Computed values

Formula	Space group	Method	Remark	Result
tetragonal Hf3TaCu3Pb intermetallic	I4/mmm	r2SCAN	-	conventional cell volume (32 atoms) 599.0 Å³
trigonal zinc indium antimonide (Zn2InSb2)	P-3m1	r2SCAN+SOC	-	unit cell volume 125.2 Å³; number of atoms in the cell 5; volume per atom 25.04 Å³
trigonal cesium palladium nickel hydride (Cs2PdNiH6)	P-3m1	r2SCAN	-	volume of the conventional unit cell 167.6 Å³; number of formula units Z 1
Mg4Bi2O	I4/mmm	SevenNet-0 (machine-learned potential)	-	volume of the conventional unit cell 311.3 Å³; number of atoms in the cell 14
Ni3Al	Pmmn	PBEsol	-	conventional cell volume 87.51 Å³; number of formula units Z 2; volume per atom 10.94 Å³
trigonal manganese titanium telluride (MnTi2Te4)	P-3m1	r2SCAN+rVV10	-	conventional cell volume 177.7 Å³; number of atoms in the cell 7; volume per atom 25.39 Å³
Rb2AgFeCl6	I4/m	r2SCAN+U+rVV10	-	volume of the conventional unit cell 510.4 Å³; number of formula units Z 2
orthorhombic barium strontium gold silicide (BaSrAuSi3)	Fmmm	r2SCAN	-	unit cell volume 1200 Å³; number of formula units Z 8
tetragonal scandium silver telluride (ScAgTe2)	P-421m	r2SCAN	-	unit cell volume (8 atoms) 215.3 Å³
trigonal Cs8Sn7PoI8O48	P3	r2SCANh	-	unit cell volume 1328 Å³; number of formula units Z 1
monoclinic yttrium germanide (YGe2)	P21/m	r2SCAN+SOC	-	conventional cell volume 129.1 Å³; number of atoms in the cell 6
rhombohedral LiAl(CN2)2	R-3m	r2SCAN	-	conventional cell volume (hexagonal axes, 24 atoms) 233.8 Å³
monoclinic sodium lanthanum cadmium oxide (NaLaCd2O4)	C2/c	r2SCAN	-	cell volume (Z = 4) 454.4 Å³
BaPbNb2O6	P4/mmm	MACE-MPA-0 (machine-learned potential)	-	unit-cell volume (Z = 1) 141.6 Å³
rhombohedral sodium scandium bismuth oxide (NaScBi2O6)	R3	MACE-MPA-0 (machine-learned potential)	-	cell volume V (hexagonal axes, Z = 3) 436.3 Å³
orthorhombic CrPdFe2Ni2 intermetallic	Imm2	r2SCAN	not the ground state; doubtful: two programs disagree under PBEsol	conventional cell volume (12 atoms) 153.5 Å³